| compound | symmetry | theory | result |
|---|---|---|---|
| AgGaP2S6 | C2, monoclinic | r2SCAN+rVV10 | electron mass (at 6° from the normal to the bc plane) 0.36 m_e; electron mass (along b) 0.40 m_e; electron mass (at 6° from c) 0.55 m_e |
| C18H10BF2N3 | P-1, triclinic | r2SCAN+rVV10 | electron mass (at 15° from [11−1]) 1.7 m_e; electron mass (at 25° from the normal to the bc plane) 4.5 m_e; electron mass (at 21° from [011]) 6.2 m_e |